Computed values

1. (100) monoclinic Fe7Sn8 surface [P2/m, no. 10], Fe termination above Sn: r2SCAN meta-GGA work function 4.2 eV
2. BaCaSbI [R-3m]: r²SCAN+rVV10 energy above hull 41 meV/atom, cohesive energy 3.73 eV/atom, density 4.18 g/cm³, formation energy with spin-orbit coupling -1.548 eV/atom
3. interface between a-Si0.6Zr0.4O1.45N0.36 and GaN: r²SCAN with hybrid band edges (remark: a learned potential made the glass) hole barrier 0.404 eV
4. monoclinic Cs2Bi2PaTe6 [C2/m, no. 12]: r²SCAN+rVV10 field gradient Vzz (Cs) -8.15 ×10²¹ V/m², field gradient's asymmetry (Cs) 0.11, quadrupole coupling size (Cs) 0.676 MHz, highest NQR line (Cs) 0.145 MHz, field gradient Vzz (Bi) -6.37 ×10²¹ V/m², field gradient's asymmetry (Bi) 0.39
5. rhombohedral EuPaO4 [R-3m, no. 166]: r2SCAN meta-GGA energy above hull 0.0 meV/atom, cohesive energy 7.07 eV/atom, density 9.27 g/cm³, formation energy with spin-orbit coupling -3.775 eV/atom
6. CmCrPo2O [C2/m]: r2SCAN meta-GGA formation energy with spin-orbit coupling -1.400 eV/atom, states at Fermi level with spin-orbit coupling 0.31 per eV per atom
7. Rb3Mn2Br2Cl5 [I4/mmm]: r²SCAN+U+rVV10 electrons per atom (filled shells, Rb 4p) 6.0, band centre from the valence band top (filled shells, Rb 4p) -9.15 eV, electrons per atom (filled shells, Mn 3d) 5.2, band centre from the valence band top (filled shells, Mn 3d) -2.65 eV, electrons per atom (filled shells, Br 4p) 5.7, band centre from the valence band top (filled shells, Br 4p) -1.06 eV
8. triclinic Sc11Ga20CrO48 [P1, no. 1]: r2SCAN meta-GGA (remark: the magnetic order is undecided) magnetic moment 0.0 μB/atom